{"compound": "Rb2MoO3(SeO3)", "space_group": "R3m, rhombohedral", "method": "DFT (r2SCAN)", "density [g/cm³]": 4.58, "ΔE vs. competing phases [meV/atom]": 84, "atomisation energy per atom [eV per atom]": 4.43}
{"compound": "TiOCl2", "space_group": "Imm2", "method": "r²SCAN+rVV10", "net magnetic moment μ [μ_B/atom]": 0.00}
{"compound": "Na2SrSbH", "space_group": "P4/mbm, tetragonal", "method": "r²SCAN+rVV10", "m_e* [m0]": 0.43}
{"compound": "B2AlAs3", "space_group": "I-4m2", "method": "PET-OMAD-S (machine-learned potential)", "Voigt–Reuss–Hill shear modulus [GPa]": 62.06, "isotropic Young's modulus in the Voigt–Reuss–Hill (VRH) scheme [GPa]": 155.5, "C11 [GPa]": 186.4, "C12 [GPa]": 43.72, "C13 [GPa]": 73.08, "C33 [GPa]": 195.4}
{"compound": "Cs4HgBi2", "space_group": "R-3m, rhombohedral", "method": "a learned potential, quasi-harmonic to first order, on a structure that the potential relaxed and DFT didn't", "MLIP-predicted CLTE at T = 300 K, averaged over the three axes [10⁻⁶/K]": 24.7, "thermodynamic Grüneisen parameter at 300 K computed with a machine-learned interatomic potential": 1.08, "constant-volume temperature derivative of pressure at 300 K from a machine-learned force field [MPa/K]": 0.81, "axial thermal expansivity along a at T = 300 K using a machine-learned force field [10⁻⁶/K]": 32.2, "b-axis CTE at 300 K (ML potential) [10⁻⁶/K]": 32.2, "linear thermal expansion coefficient α_c at 300 K calculated with a machine learning interatomic potential [10⁻⁶/K]": 9.7}
{"compound": "D022 VAl3", "system": "-2.4% uniaxial deformation along [110]", "method": "DFT (PBE)", "remark": "doubtful", "electronic DOS in a window of about ±0.2 eV centered on the Fermi energy [states/eV per atom]": 0.191}
{"compound": "250-nm-thick Ca-containing Ga21In15N36 with a background doping of 1 × 10¹⁷ cm⁻³", "method": "VASP (HSE06 on PBE+U geometries)", "defect level (VBM = 0) [eV]": 0.4753, "open-circuit photovoltage [V]": 1.50, "log₁₀ J_d [A/cm²]": -25.5}
{"compound": "Ca2N", "space_group": "R-3m, rhombohedral", "method": "PET-OMAD-S (machine-learned potential)", "lowest zone-center optical phonon frequency (negative if imaginary) [cm^-1]": 178.5}
{"compound": "ThTe3", "space_group": "P21/m, monoclinic", "system": "2D form, 2-layer", "method": "rVV10", "energy of cleavage [J m⁻²]": 0.36}
{"compound": "SrIr2GeAs", "space_group": "I4mm, tetragonal", "method": "DFT (PBEsol)", "electron-phonon-coupling-weighted log-average phonon energy [meV]": 10.8, "intrinsic London penetration depth [nm]": 63, "coherence length ξ of the defect-free superconductor [nm]": 1399, "λ × mean-squared phonon energy [meV²]": 99}
{"compound": "LiMg", "space_group": "P4/mmm, tetragonal", "system": "superlattice with 1/1 periodicity", "method": "LDA (VWN)", "electronic DOS in a window of about ±0.4 eV centered on the Fermi energy [states/eV per atom]": 0.413, "direction-averaged ω_p [eV]": 6.977, "ħω_p,ab [eV]": 6.958, "Drude plasma energy ħω_p along the c axis [eV]": 7.016, "direction-averaged ρλ [10⁻¹⁶ Ω m²]": 9.821, "ρλ perpendicular to the c-axis [10⁻¹⁶ Ω m²]": 9.903}
{"compound": "chalcopyrite ZnSnP2", "method": "r²SCAN+rVV10", "ΔE_f [eV per atom]": -0.27, "experimental value": "formation enthalpy = -86.6 kJ/mol, or -0.224 eV/atom"}
{"compound": "YZnGaO4", "space_group": "R3m, rhombohedral", "system": "under biaxial strain of +1.6% in the (10-10) plane", "method": "DFT (PBE)", "calculated direct band gap [eV]": 2.193}
{"compound": "RbNa2Ag3As2", "space_group": "R-3m, rhombohedral", "method": "r²SCAN+rVV10", "calculated Kane energy at the minimum direct band gap [eV]": 3.99, "calculated optical absorption edge minus bandgap [eV]": 0.03}
{"compound": "antifluorite Li2S", "system": "under biaxial strain of -1.2% in the (111) plane", "method": "SevenNet-0 (machine-learned potential)", "strain energy per atom [meV/atom]": 1.124, "mean biaxial stress (tension positive) [GPa]": -0.979}
{"compound": "Li3V2B6", "space_group": "P-6m2, hexagonal", "method": "DFT (r2SCAN)", "density [g/cm³]": 2.74, "atomisation energy per atom [eV per atom]": 5.17, "total DOS at the Fermi energy [per eV per atom]": 0.29}
{"compound": "Li5TlIn (11-20) surface", "space_group": "R3m, rhombohedral", "system": "9.1 Å thick film", "method": "WC", "calculated energy gap [eV]": 0.00}
{"compound": "cubic BSb", "method": "DFT (PBEsol)", "relative permittivity ε_r (electronic contribution, averaged over directions)": 11.28, "directionally averaged long-wavelength refractive index": 3.358, "birefringence Δn (n_e − n_o)": 0.000}
{"compound": "SrB2S4", "space_group": "R-3", "method": "hybrid DFT (HSE06)", "calculated minimum direct energy gap [eV]": 3.94}
{"compound": "ScSb3Te6", "system": "2D form", "method": "hybrid DFT (HSE06)", "calculated direct band gap [eV]": 1.508}
{"compound": "Hg3Ge3Si5O17", "space_group": "C2, monoclinic", "method": "r²SCAN with independent particles and HSE06's gap, at long wavelengths", "long-wavelength birefringence in the independent-particle approximation": 0.358, "zero-frequency IPA refractive index n(0)": 1.88}
{"compound": "GaAsP2S6", "space_group": "R3, rhombohedral", "system": "lattice parameters set to GaAsP2Se6 values", "method": "rVV10", "mean distance to the closest neighbouring atom [Å]": 2.251, "average S-site bond length (first coordination sphere) [Å]": 2.082}
{"compound": "V2O5", "space_group": "Pna21", "method": "DFT (r2SCAN)", "high-frequency relative permittivity": 5.30, "frequency of the softest optical mode at the Brillouin-zone center [cm^-1]": 46, "frequency of the highest optical mode at the Γ point (LO–TO splitting included) [cm^-1]": 1047, "mean infrared-active phonon frequency [cm^-1]": 134, "experimental value": "V2O5 (Pmmn): electronic permittivity = 4"}
{"compound": "FeCo2Pd", "space_group": "Fm-3m, cubic", "method": "DFT (r2SCAN)", "density [g/cm³]": 9.33, "ΔE vs. competing phases [meV/atom]": 170, "atomisation energy per atom [eV per atom]": 4.51, "total DOS at the Fermi energy [per eV per atom]": 0.83}
{"compound": "Tl2Mn(H2P2O7)2(O2)", "space_group": "C2/m", "method": "r²SCAN+U", "average volume per atom [Å3/atom]": 13.3}
{"compound": "Al3PAs2", "space_group": "P3m1, trigonal", "method": "PET-OMAD-S (machine-learned potential)", "remark": "without LO-TO splitting", "highest optical phonon frequency at Γ [cm^-1]": 423}
{"compound": "Nb5Ga4", "space_group": "P63/mcm, hexagonal", "method": "a learned potential, quasi-harmonic to first order, on a structure that the potential relaxed and DFT didn't", "MLIP-predicted CLTE at T = 300 K, averaged over the three axes [10⁻⁶/K]": 7.6, "average linear CTE (300–1000 K, MLIP) [10⁻⁶/K]": 7.9, "thermodynamic Grüneisen parameter at 300 K computed with a machine-learned interatomic potential": 1.62, "constant-volume temperature derivative of pressure at 300 K from a machine-learned force field [MPa/K]": 3.80, "axial thermal expansivity along a at T = 300 K using a machine-learned force field [10⁻⁶/K]": 7.6, "b-axis CTE at 300 K (ML potential) [10⁻⁶/K]": 7.6}
{"compound": "VWCS", "space_group": "R3m, rhombohedral", "method": "DFT (PBEsol)", "electronic DOS in a window of about ±0.2 eV centered on the Fermi energy [states/eV per atom]": 0.746, "mean Fermi speed [10⁵ m/s]": 3.776, "Voigt–Reuss–Hill shear modulus [GPa]": 89.23, "isotropic Young's modulus in the Voigt–Reuss–Hill (VRH) scheme [GPa]": 235.2, "C11 [GPa]": 347.6, "C12 [GPa]": 90.66}
{"compound": "Rb2PbO3", "space_group": "Cmcm, orthorhombic", "method": "DFT (PBE)", "density [g/cm³]": 5.50, "ΔE vs. competing phases [meV/atom]": 6, "atomisation energy per atom [eV per atom]": 3.49, "experimental value": "Rb2PbO3 (Pnma): density = 5.84 g/cm³ (single crystal, X-ray density, X-ray diffraction)"}
{"compound": "RbVCl3", "space_group": "P63/mmc", "method": "hybrid DFT (HSE06)", "calculated energy gap [eV]": 4.37}
{"compound": "KC2O3F3", "space_group": "Cm, monoclinic", "method": "PBE0", "calculated energy gap [eV]": 7.84}
{"compound": "HfTiO4", "space_group": "I-4m2, tetragonal", "system": "under biaxial strain of +1.2% in the (001) plane", "method": "GW (G₀W₀@PBE)", "calculated energy gap [eV]": 3.84, "experimental value": "HfTiO4 (orthorhombic, Pbcn): optical gap = 3.42 eV (nanostructure, nanocrystalline sputtered film, allowed indirect transition, optical transmission)"}